First-principles data

r2SCAN+SOC run on hexagonal Zn₂Ba (P6/mmm, #191) finished: E_f = -0.20 eV/atom
r2SCAN meta-GGA run on Mn3Co4Sb (I4/mmm) finished: E_f = -0.16 eV/atom
r2SCAN+rVV10 run on triclinic SnTl₂S₃ (P1̄, #2) finished: E_f = -0.47 eV/atom
vdW-DF3-opt2 run on monoclinic SnInCu (P2₁/m, #11) (remark: doubtful: it includes the strain energy of another functional's geometry) finished: E_f = 0.02 eV/atom